| formula | space group | functional | result |
|---|---|---|---|
| ordered Hf0.5Ti0.5Rh | Fm-3m | r2SCAN | interband ε2 (0.5 eV) 51; interband ε2 (0.75 eV) 32; interband ε2 (1 eV) 13; interband ε2 (1.25 eV) 9.7; interband ε2 (1.5 eV) 8.6; interband ε2 (2 eV) 7.1 |
| Ca2Cu2Au | C2/m | r2SCAN | interband ε2 (0.5 eV) 64; interband ε2 (0.75 eV) 50; interband ε2 (1 eV) 32; interband ε2 (1.25 eV) 21; interband ε2 (1.5 eV) 15; interband ε2 (2 eV) 12 |
| Y2Ni12P7 | P-3 | r2SCAN | interband ε2 (0.5 eV) 64; interband ε2 (0.75 eV) 42; interband ε2 (1 eV) 37; interband ε2 (1.25 eV) 30; interband ε2 (1.5 eV) 21; interband ε2 (2 eV) 15 |
| La2Mg15Zn2 | R-3m | r2SCAN | interband ε2 (0.5 eV) 110; interband ε2 (0.75 eV) 66; interband ε2 (1 eV) 55; interband ε2 (1.25 eV) 49; interband ε2 (1.5 eV) 47; interband ε2 (2 eV) 20 |
| ordered Hf0.5Zr0.5PdCuIn | P-4m2 | r2SCAN | interband ε2 (3 eV) 11; interband ε2 (5 eV) 14 |
| Ca2Pt4AlGe3 | P-4m2 | r2SCAN | interband ε2 (0.5 eV) 85; interband ε2 (0.75 eV) 61; interband ε2 (1 eV) 34; interband ε2 (1.25 eV) 23; interband ε2 (1.5 eV) 18; interband ε2 (2 eV) 12 |
| L10 CoPt | P4/mmm | r2SCAN | interband ε2 (0.5 eV) 33; interband ε2 (0.75 eV) 35; interband ε2 (1 eV) 34; interband ε2 (1.25 eV) 31; interband ε2 (1.5 eV) 31; interband ε2 (2 eV) 28 |
| La8PtAu2 | C2/m | r2SCAN | interband ε2 (3 eV) 7.6; interband ε2 (5 eV) 6.3 |